| compound | method | interfacial energy σ [J/m2] |
|---|---|---|
| PtSb/4H-SiC(000-1) Schottky contact | DFT (r2SCAN) | 0.91 |
| ErBi/InGaP2(110) Schottky contact | DFT (r2SCAN) | 0.25 |